Computed values

## Ba2SrIrS6 (space group Fm-3m)
vdW-DF-cx results
remark: doubtful: it includes the strain energy of another functional's geometry
formation energy: -1.4 eV per atom

## CrGa4Ge (space group C2/m)
DFT-r2SCAN results
formation energy: 0.0 eV per atom

## LiK2BiI6 (space group R3)
DFT-PBEsol results
formation energy: -1.2 eV per atom

## Y3Cu4Ge4 (space group Immm)
PET-OMat-S (machine-learned potential) results
formation energy: -0.6 eV per atom